Computed values

When orthorhombic K<sub>2</sub>CuAs in Cmcm, no. 63 is calculated with an optimally tuned hybrid (PBE-based, with a spin-orbit correction), the calculated E<sub>g</sub>^dir − E<sub>g</sub> (optimally tuned hybrid) is 0.15 eV.